r²SCAN predicts that the Ta-Co-Ga compound TaCo₃Ga₂ (P4/mmm, no. 123) has a formation energy relative to the convex hull of 108 meV atom⁻¹, an energy of cohesion of 4.84 eV per atom, a total density of states (TDOS) at EF of 0.48 per eV per atom, a Sommerfeld constant without mass enhancement of 6.72 mJ/(mol K²), a volumetric mass density of 10.86 g/cm³ and an energy of formation including the spin-orbit interaction of -0.203 eV per atom. r²SCAN predicts that the Sr-Ir-Pt-Sn compound Sr₂IrPt₃Sn₄ (P4̄m2, no. 115) has a formation energy relative to the convex hull of 18 meV atom⁻¹, an energy of cohesion of 4.84 eV per atom, a total density of states (TDOS) at EF of 0.50 per eV per atom, a Sommerfeld constant without mass enhancement of 11.8 mJ/(mol K²), a volumetric mass density of 10.4 g/cm³ and an energy of formation including the spin-orbit interaction of -0.735 eV per atom.